When AlB2 in P6/mmm is calculated with r2SCAN+D3(BJ)-ATM, the average volume per atom is 8 Å3/atom.